Cs₂LiAlAs₂(010) slab in Ibam; r2SCAN+rVV10; surface semilocal ionisation energy 1.47 eV; surface semilocal electron affinity -0.24 eV